Calculated properties

| Compound | Symmetry | Functional | Result |
|---|---|---|---|
| Sr2MnSi2O7 | P-421m | r²SCAN+U+rVV10 | conventional cell volume (24 atoms) 337.9 Å³; volume per atom 14.08 Å³ |
| Ti5MoSi4 | P4/m | DFT-r2SCAN | volume of the unit cell (Z = 1) 149.0 Å³ |
| La3Zn3Si2 | No. 63 | DFT-r2SCAN | cell volume (Z = 4) 769.6 Å³ |
| NaCl-type AlSb | - | DFT (LDA) | unit cell volume (Z = 4) 182.9 Å³ |